Calculated properties

Within r2SCAN meta-GGA, the (001) CuGdAs2 surface in P4/nmm (top layer a half layer of As, then Gd) is found to have a moment within spheres of topmost atoms (Gd) of 7.03 μB.
Within r2SCAN meta-GGA, the (10-11) surface of HfMn2 in P63/mmc (ending in half a plane of Mn over 2 Mn) is found to have a moment within spheres of topmost atoms (Mn) of 3.93 μB.
Within r2SCAN meta-GGA, the (110) Fe4Zr4Si7 surface in I4/mmm (top layer a half layer of Si, then a half layer of Fe, a half layer of Si and 2 Si) is found to have a moment within spheres of topmost atoms (Fe) of 2.42 μB.
Within r²SCAN+U+rVV10, the (10-10) W2Rb3Cl9 surface in P6_3/mmc (top layer a half layer of RbCl, then 2 Cl) is found to have a moment within spheres of topmost atoms (W) of 1.76 μB.
Within r²SCAN+U, the (001) Ruddlesden-Popper Fe2Sr3O6 surface (top layer O, then Sr) is found to have a moment within spheres of topmost atoms (Fe) of 3.69 μB.
the (10-10) FeBa3N3 surface in P6_3/m (top layer Ba, then N) was studied in r2SCAN meta-GGA, where its moment within spheres of topmost atoms (Fe) equals 1.51 μB.
The (110) surface of Gd4GeO8 in Pnma (ending in Gd over O, O, O, 2 O, Gd, GdO, Ge, GdO, O, O, GdO, Ge, GdO, Gd, 2 O, O, O, O, Gd, Gd, O, O, O, 2 O and Gd) was studied in r2SCAN meta-GGA, where its moment within spheres of topmost atoms (Gd) equals 6.77 μB.
Within r2SCAN meta-GGA, the (010) surface of Ca2FePtO6 in P21/c (ending in 2 O over Ca) is found to have a moment within spheres of topmost atoms (Fe) of 2.78 μB.
Within r2SCAN meta-GGA, the (110) filled skutterudite Fe4UP12 surface (top layer a half layer of Fe2P2, then 2 P) is found to have a moment within spheres of topmost atoms (U) of 1.51 μB.
Within r2SCAN meta-GGA, the (100) Fe5Si2B surface in I4/mcm (top layer Fe, then Si) is found to have a moment within spheres of topmost atoms (Fe) of 2.57 μB.
Within r²SCAN+U, the (010) NiFeO5P surface in Pnma (top layer a half layer of Ni, then O) is found to have a moment within spheres of topmost atoms (Ni) of 1.62 μB and a moment within spheres of topmost atoms (Fe) of 3.84 μB.